Calculated properties

According to r²SCAN + spin-orbit coupling, electrons in Cs2PbO3 [Cmcm] has a peak thermoelectric power factor per relaxation time at 300 K of 2.9 ×10¹⁰ W/(m K² s), a peak thermoelectric power factor per relaxation time at 600 K of 7.7 ×10¹⁰ W/(m K² s) and a peak thermoelectric power factor per relaxation time at 900 K of 13 ×10¹⁰ W/(m K² s). According to r2SCAN, Fe4RhPt [Cmmm, #65] has an elastic stiffness constant C44 of 118 GPa, an elastic stiffness constant C55 of 49.0 GPa and an elastic stiffness constant C66 of 119 GPa. According to r2SCAN, Ni3Ga2S2 [R-3m, #166] has a total magnetic moment per atom of 0.06 μB per atom. At the r2SCAN level, Y4ZnS3 [I4/mmm] shows a worst-axis ρ_0λ of 42.7 ×10⁻¹⁶ Ω m². According to r2SCAN, Ti2NbMo [C2/m, #12] has a shortest Nb–Mo distance of 2.66 Å, a shortest Ti–Mo distance of 2.68 Å and a minimum Ti–Ti interatomic distance of 2.85 Å. According to vdW-DF3-opt1, ordered Mg0.5Hg0.5Te [P-4m2, #115] (+1% (001) biaxial strain) has a cell volume per atom of 34.5 Å^3/atom. According to PBEsol, MnNi5 [Imm2, #44] (in the unit cell of MnPd5) has a mean nearest-neighbour (NN) spacing of 2.557 Å and an avg. NN distance at the Ni site (12 neighbors) of 2.741 Å. According to r²SCAN+rVV10 with HSE06 band edges, BaSiO3(001) [P212121] covered by CaF2(110) [Fm-3m] has a barrier height for holes going from CaF2 to BaSiO3 of -2.71 eV and a barrier height for electrons going from BaSiO3 to CaF2 of 0.32 eV. According to r2SCAN, Ba2CuTeO6 [P-1, #2] (at T = 300 K) has a median phonon mean free path for heat conduction of 9.4 nm, a median group speed of heat-conducting phonon modes of 2.3 km s⁻¹ and a κ-weighted median phonon relaxation time of 4.2 ps. At the HSE06 level, RbLiThO3 [Cmcm, #63] shows a theoretical bandgap of 5.27 eV. According to r²SCAN+D3(BJ)-ATM, Ca2BiSbO6 [R-3, #148] has a mean clamped-ion dielectric constant of 4.498, a mean long-wavelength refractive index of 2.121 and a birefringence Δn (n_e − n_o) of -0.104. According to r2SCAN, ivsite (Na3(HSO4)(SO4)) has an elastic stiffness constant C11 of 87.3 GPa, an elastic stiffness constant C12 of 30.5 GPa, an elastic stiffness constant C13 of 25.0 GPa, an elastic stiffness constant C22 of 69.5 GPa, an elastic stiffness constant C23 of 22.8 GPa and an elastic stiffness constant C33 of 52.1 GPa.